## La$_3$Rh$_2$Cu$_2$Si$_4$ (space group Immm)
r2SCAN results
states at the Fermi level: 0.62 per eV per atom

## Ba$_4$FeTaO$_8$ (space group Cmmm), (111) facet, top layer O, then 2 Ba
r2SCAN+U results
outer atoms move out from slab middle (O): -0.04 Å

## CaAu$_3$Ni$_2$ (space group P6/mmm)
SevenNet-0 (machine-learned potential) results
remark: without LO-TO splitting
top optical phonon: 257 cm-1

## lead iodide (PbI$_2$), two-dimensional crystal, -1% in-plane biaxial strain
rSCAN results
hole mass (harmonic mean over directions): 1.187 m_e
energy relative to the unstrained cell: 0.783 meV/atom
mean in-plane stress, positive in tension: -0.205 N/m

## magnesium orthosilicate (Mg$_2$SiO$_4$) (space group P$\bar{3}$m1), Mg-site vacancy (V$_\text{Mg}$), 3f site at (0.5, 0, 0.5)
r2SCAN with HSE06 band edges results
zero phonon line (electron capture at charge -1): 3.82 eV
relaxation energy (electron capture at charge -1): 1.36 eV
mean phonon energy (electron capture at charge -1): 79 meV
lower bound on the Huang Rhys factor (electron capture at charge -1): 17.2
classical barrier to nonradiative capture (electron capture at charge -1): 1.11 eV
emission peak if radiative (electron capture at charge -1): 2.46 eV

## HfRhCuSn (space group F$\bar{4}$3m)
r2SCAN results
elastic constant (C11): 171 GPa
elastic constant (C12): 167 GPa
elastic constant (C44): 74.2 GPa

## ordered AgI$_{1.5}$Br$_{0.5}$ (space group P2$_1$/m)
r2SCAN+rVV10 results
bulk modulus: 21 GPa

## KCo(SeO4)2 (space group C2/m)
r2SCAN+U results
energy of formation: -1.10 eV/atom

## ordered In$_{0.4}$Ga$_{0.6}$P (space group R3m)
r2SCAN results
mean electron mass: 0.16 m_e

## Cs$_2$LiMnH$_6$ (space group P$\bar{3}$m1)
r2SCAN+rVV10 results
volume: 15.8 Å³/atom

## Sc$_2$S (space group P6$_3$mc), neutral Sc-site vacancy (V$_\text{Sc}$) (site 2 of 2), 24-atom simulation cell
HISS results
density of states within about 0.4 eV of the Fermi level: 0.648 states/eV per atom

## Ti$_6$HfAl (space group P$\bar{6}$m2), superlattice with a 1 + 1 repeat
HSE06 results
density of states within about 0.4 eV of the Fermi level: 0.588 states/eV per atom

## Sr2FeAlO5 (space group Cmc21)
r2SCAN+U results
mean electron mass: 6.00 m_e

## As$_2$Te$_5$ (space group C2/m), at 300 kelvin
r2SCAN+rVV10 results
remark: metallic, and in good metals electrons carry most of the heat; the lattice part leaves out scattering by electrons, so may be too high
lattice thermal conductivity within one 100 nm grain (a): 0.61 W/(m K)
lattice thermal conductivity within one 100 nm grain (b): 2.4 W/(m K)
lattice thermal conductivity within one 100 nm grain (c): 0.60 W/(m K)

## LaScNi$_2$ (space group R$\bar{3}$m)
r2SCAN results
field gradient Vzz (La): -4.05 ×10²¹ V/m²
field gradient's asymmetry (La): 0.00
quadrupole coupling size (La): 20.2 MHz
highest NQR line (La): 4.32 MHz
field gradient Vzz (Sc): 6.37 ×10²¹ V/m²
field gradient's asymmetry (Sc): 0.00

## ferroelastic tripotassium sodium diselenate
r2SCAN results
static permittivity: 6.6